Computed values

According to DFT (r2SCAN), SrZn2AlSn in I4mm has an electronic density of states N(EF) with SO coupling of 0.24 per eV per atom.
According to DFT (r2SCAN), TlTiWO5F in Ima2 has a Vzz(W) of -13.6 ×10²¹ V/m², an EFG asymmetry (W) of 0.49, a Vzz(F) of 8.19 ×10²¹ V/m² and an EFG asymmetry (F) of 0.30.